Calculated properties

Crystal, Space group, Case, Theory, Result
ordered SrTa0.5Nb0.5F7, Pm, under biaxial strain of -0.75% in the (001) plane, HSE06+BSE, EB of the lowest-lying direct exciton 3.035 eV; optical gap (lowest bright exciton) 5.518 eV; refractive index at λ = 589 nm from the Bethe–Salpeter equation 1.634
KHS, R3m, -, HSE06+BSE, EB of the lowest-lying direct exciton 0.742 eV; optical gap (lowest bright exciton) 3.651 eV; refractive index at λ = 589 nm from the Bethe–Salpeter equation 1.929
Rb2CdF4, I4/mmm, "+1.6% biaxial strain in the (001) plane, other dimensions held", HSE06+BSE, EB of the lowest-lying direct exciton 1.593 eV; optical gap (lowest bright exciton) 5.298 eV; refractive index at λ = 589 nm from the Bethe–Salpeter equation 1.550
BaTa2As2O11, R-3m, -, G0W0+BSE, EB of the lowest-lying direct exciton 0.633 eV; optical gap (lowest bright exciton) 4.698 eV; refractive index at λ = 589 nm from the Bethe–Salpeter equation 1.929
In2ZrBr6, R-3, -, HSE06+BSE, EB of the lowest-lying direct exciton 0.584 eV; optical gap (lowest bright exciton) 2.465 eV
Ca3MoO6, R-3, -, HSE06+BSE, EB of the lowest-lying direct exciton 1.650 eV; optical gap (lowest bright exciton) 3.061 eV